Computed values

hybrid DFT (HSE06) run on NiNpSn2O8 [Cmmm, #65] finished: largest magnitude of the magnetisation integrated over one Ni-centred atomic sphere = 1.73 μB, largest magnitude of the magnetisation integrated over one Np-centred atomic sphere = 1.02 μB
hybrid DFT (HSE06) run on Tl2VBr2Cl4 [Immm] finished: largest magnitude of the magnetisation integrated over one V-centred atomic sphere = 0.96 μB
hybrid DFT (HSE06) run on RbNpVBr6 [P-31c, #163] finished: largest magnitude of the magnetisation integrated over one Np-centred atomic sphere = 3.77 μB, largest magnitude of the magnetisation integrated over one V-centred atomic sphere = 2.60 μB
hybrid DFT (HSE06) run on Ga4Cr2O9 [P-3c1, #165] finished: largest magnitude of the magnetisation integrated over one Cr-centred atomic sphere = 2.44 μB